DFT results

1. Cs₂PtI₂Br₂ in Pmm2, #25: DFT (r2SCAN) Voigt–Reuss–Hill shear modulus 5.30 GPa, Hill-averaged Young's modulus 13.27 GPa, Voigt-Reuss-Hill Poisson ratio ν_VRH 0.251, vL (polycrystal) 1.899 km/s, aggregate shear-wave velocity VS 1.095 km/s, Debye temperature (elastic) 100.4 K
2. CaHgBr₂ in R3̄m, #166: DFT (LDA) Voigt–Reuss–Hill shear modulus 7.22 GPa, Hill-averaged Young's modulus 18.71 GPa, elastic stiffness constant C11 30.22 GPa, elastic stiffness constant C12 8.86 GPa, elastic stiffness constant C13 9.86 GPa
3. ordered Ga₀.₂In₀.₈As in Cm, #8: PET-MAD-S 1.6 (machine-learned potential) Voigt–Reuss–Hill shear modulus 27.64 GPa, Hill-averaged Young's modulus 71.23 GPa, Voigt-Reuss-Hill Poisson ratio ν_VRH 0.289, Vickers hardness (empirical model) 4.173 GPa, vL (polycrystal) 4.109 km/s, aggregate shear-wave velocity VS 2.240 km/s
4. FePt2Ga in I4/mmm: PET-OMat-S (machine-learned potential) Voigt–Reuss–Hill shear modulus 49.91 GPa, Hill-averaged Young's modulus 135.1 GPa, elastic stiffness constant C11 195.0 GPa, elastic stiffness constant C12 151.9 GPa, elastic stiffness constant C13 115.6 GPa, elastic stiffness constant C33 229.1 GPa
5. Te3Se5O18 in R3: rVV10 Voigt–Reuss–Hill shear modulus 21.54 GPa, Hill-averaged Young's modulus 55.27 GPa, Γ-point frequency of the computational cell's topmost phonon branch 693.5 cm^-1, energy relative to the composition-weighted average of Te₄O₉ and Se₄O₉ in their R3̄ forms 38.72 meV/atom, Voigt-Reuss-Hill Poisson ratio ν_VRH 0.283
6. In₄HgSeTe₂ in P2/m, #10: PET-MAD-S 1.6 (machine-learned potential) Voigt–Reuss–Hill shear modulus 16.47 GPa, Hill-averaged Young's modulus 43.12 GPa, Voigt-Reuss-Hill Poisson ratio ν_VRH 0.309, vL (polycrystal) 2.853 km/s, aggregate shear-wave velocity VS 1.501 km/s, Debye temperature (elastic) 164.1 K
7. Pd₅GeP in P4/mmm, #123: PET-OMAD-S (machine-learned potential) Voigt–Reuss–Hill shear modulus 55.16 GPa, Hill-averaged Young's modulus 150.1 GPa, elastic stiffness constant C11 240.7 GPa, elastic stiffness constant C12 172.5 GPa, elastic stiffness constant C13 136.3 GPa, elastic stiffness constant C33 245.8 GPa
8. Sr3Ca3Pt3AgAu2 in C2: SevenNet-0 (machine-learned potential) Voigt–Reuss–Hill shear modulus 17.77 GPa, Hill-averaged Young's modulus 47.64 GPa, Γ-point frequency of the computational cell's topmost phonon branch 161.0 cm^-1, energy relative to the composition-weighted average of SrCaPtAu and SrCaPtAg in their Amm2 forms -1.216 meV/atom, Voigt-Reuss-Hill Poisson ratio ν_VRH 0.340, vL (polycrystal) 3.099 km/s
9. Au3Ge in Imm2: PET-OMat-S (machine-learned potential) Voigt–Reuss–Hill shear modulus 12.56 GPa, Hill-averaged Young's modulus 35.84 GPa, energy relative to the Pmmn phase 2.55 meV/atom, Voigt-Reuss-Hill Poisson ratio ν_VRH 0.426, vL (polycrystal) 2.571 km/s, aggregate shear-wave velocity VS 0.922 km/s
10. ordered In₀.₈Ga₀.₂Sb in Imm2, #44: PET-OMAD-S (machine-learned potential) Voigt–Reuss–Hill shear modulus 20.41 GPa, Hill-averaged Young's modulus 52.55 GPa, Voigt-Reuss-Hill Poisson ratio ν_VRH 0.288, Vickers hardness (empirical model) 3.081 GPa, vL (polycrystal) 3.475 km/s, aggregate shear-wave velocity VS 1.897 km/s
11. SrCaPtZn in F4̄3m, #216: PET-MAD-S 1.6 (machine-learned potential) Voigt–Reuss–Hill shear modulus 21.45 GPa, Hill-averaged Young's modulus 56.16 GPa, elastic stiffness constant C11 75.59 GPa, elastic stiffness constant C12 35.73 GPa, elastic stiffness constant C44 22.53 GPa, Voigt-Reuss-Hill Poisson ratio ν_VRH 0.309
12. ordered Ga₀.₅Al₀.₅P₀.₇₅As₀.₂₅ in Cmm2, #35: GFN1-xTB (tight binding) Voigt–Reuss–Hill shear modulus 34.36 GPa, Hill-averaged Young's modulus 86.72 GPa, Voigt-Reuss-Hill Poisson ratio ν_VRH 0.262, Vickers hardness (empirical model) 5.189 GPa, vL (polycrystal) 5.591 km/s, aggregate shear-wave velocity VS 3.176 km/s